When tetragonal Ni5Co4Mo3 [P4/mmm] is calculated with PBEsol, the cell volume V (12 atoms) is 136.0 Å³. We ran PBEsol on CaCuSi2 [Cmcm] and found that its conventional cell volume is 286.0 Å³ and its number of atoms in the cell is 16. When hexagonal SnCs3Cl [P63/mmc] is calculated with PBE, the unit cell volume (10 atoms) is 544.5 Å³. We ran r2SCAN+U on orthorhombic Cu24AgSr7O32 [Cmmm] and found that its conventional cell volume (128 atoms) is 1691 Å³. We ran PET-OMAD-S (machine-learned potential) on CuAu-ordered GaInP2 and found that its unit cell volume is 90.69 Å³ and its number of formula units Z is 1. When orthorhombic TiLi2Ag2S4 [Aem2] is calculated with PET-OMat-S (machine-learned potential), the volume of the unit cell (36 atoms) is 775.9 Å³ and the volume per atom is 21.55 Å³. When cubic double perovskite MoFeSr2O6 is calculated with r2SCAN, the unit cell volume (40 atoms) is 491.6 Å³. We ran SevenNet-l3i5 (machine-learned potential) on triclinic InScCs2I4Br2 [P-1] and found that its unit cell volume is 450.7 Å³, its number of formula units Z is 1 and its volume per atom is 45.07 Å³. When NaBaP3O9 [P212121] is calculated with PBE, the conventional cell volume is 829.4 Å³ and the number of atoms in the cell is 56. We ran HSE06 on tetragonal Al8PtNiCo4Ru2 [I4/mmm] and found that its cell volume (32 atoms) is 390.7 Å³. We ran rVV10 on monoclinic Sn3TaSSe7 [Pm] and found that its volume of the conventional unit cell (12 atoms) is 316.9 Å³. When monoclinic MoTiSe4 [C2/m] is calculated with r2SCAN+rVV10, the cell volume V is 511.4 Å³ and the number of formula units Z is 4.